Computed values

Q: What does r2SCAN give for Ba4Nb2WO12 (#160)?
A: The rms displacement along one axis at 298 K (Ba) is 0.084 Å, the rms displacement along one axis at 298 K (Nb) is 0.062 Å, the rms displacement along one axis at 298 K (W) is 0.065 Å and the rms displacement along one axis at 298 K (O) is 0.093 Å.

Task: estimate the PET-OMat-S (machine-learned potential) result for CsPbSb (#160).
Answer: lowest optical phonon at the zone centre (negative if imaginary) 46.00 cm⁻¹, mean lattice thermal conductivity at 300 K 0.674 W/(m K), lattice thermal conductivity across the c axis at 300 K 0.699 W/(m K), lattice thermal conductivity along the c axis at 300 K 0.624 W/(m K) and mean lattice thermal conductivity at 300 K with a single isotope of each element 0.675 W/(m K)

Q: What does r²SCAN with spin–orbit coupling give for La3Ta2N5Se2 (#139) (remark: The undoped crystal's own electrons and holes change the coefficient by 10 μV/K or more up to 10¹⁹ per cm³ at 600 K and up to 10²⁰ at 900 K, and the second set's often at heavier doping and lower temperature too. Those values, of which some even have their sign reversed, hang on the gap, and on giving electrons and holes the same relaxation time. r2SCAN usually makes a gap too narrow. HSE06 gives these bands a gap of 0.72 eV)?
A: The undoped Seebeck coefficient with scattering by density of states (300 K) is -262 μV/K, the undoped Seebeck coefficient with scattering by density of states (600 K) is -254 μV/K and the undoped Seebeck coefficient with scattering by density of states (900 K) is -198 μV/K.

Task: estimate the HSE06 result for NiIr2Cu21 (#10).
Answer: formation energy 0.07 eV/atom

Task: estimate the r2SCAN result for KAg2PS4 (#121).
Answer: bulk over shear modulus 2.82, longitudinal sound speed 4.04 km/s, transverse sound speed 1.98 km/s, mean sound speed 2.22 km/s, Debye temperature 234 K and minimum lattice thermal conductivity 0.56 W/(m K)

Q: What does r2SCAN give for CeRuAl (Pnma)?
A: The absorption of a small sphere in water (400 to 700 nm) is 9.3 μm²/μm³ and the absorption of a small sphere in water (700 to 1350 nm) is 3.4 μm²/μm³.

Q: What does r²SCAN+D3(BJ)-ATM+SOC give for VMoS3Se (#1)?
A: The theoretical band gap is 0.00 eV.

Task: estimate the HISS result for BaBi2Se6 (#162).
Answer: theoretical band gap 0.00 eV

Task: estimate the r2SCAN result for SrGeO3 (P21/c).
Answer: electron effective mass 0.44 m_e

Task: estimate the a learned potential, harmonic, on a structure that the potential relaxed and DFT didn't result for KMnAsO4 (R-3).
Answer: lowest optical phonon at Γ (negative if imaginary) by a learned potential 94 cm⁻¹, highest phonon at Γ without the LO shift by a learned potential 917 cm⁻¹, lowest phonon among the waves that double the cell (negative if imaginary) by a learned potential 28 cm⁻¹, most imaginary phonon (negative, or 0 if there is none) by a learned potential 0 cm⁻¹, top of the phonon spectrum by a learned potential 921 cm⁻¹ and mean phonon frequency by a learned potential 352 cm⁻¹

Q: What does r²SCAN+U give for BaCaCrF7 (#13)?
A: The rms displacement along one axis at 0 K (Ba) is 0.039 Å, the rms displacement along one axis at 0 K (Ca) is 0.047 Å, the rms displacement along one axis at 0 K (Cr) is 0.040 Å and the rms displacement along one axis at 0 K (F) is 0.065 Å.

Task: estimate the r2SCAN result for BaRh2SnGe (#107).
Answer: absorption of a small sphere in water (400 to 700 nm) 18 μm²/μm³ and absorption of a small sphere in water (700 to 1350 nm) 5.6 μm²/μm³

Q: What does r2SCAN give for TaW2 (#164)?
A: The absorption of a small sphere in water (400 to 700 nm) is 12 μm²/μm³ and the absorption of a small sphere in water (700 to 1350 nm) is 4.5 μm²/μm³.

Task: estimate the PBEsol+DMFT result for baddeleyite-type TiO2 (#14).
Answer: largest lasting moment of a d shell in the paramagnet 0.000 μB and largest instantaneous moment of a d shell 1.163 μB

Q: What does PBEsol give for Hf2CrMn3 (#166) ((10-10) biaxial strain, ε = -1.2%)?
A: The magnetic moment is 0.31 μB/atom.

Q: What does r²SCAN+rVV10 give for a LaNi2 (100) [Fd-3m]/Nb2Se9 (001) [P-1] junction (remark: this method failed a lab check: work of separation)?
A: The work of separation is 2.98 J/m².